First-principles data

L12 Pd₃Sc | r2SCAN meta-GGA | per-axis rms displacement of Sc atoms from equilibrium at 0 K 0.047 Å | per-axis rms displacement of Pd atoms from equilibrium at 0 K 0.037 Å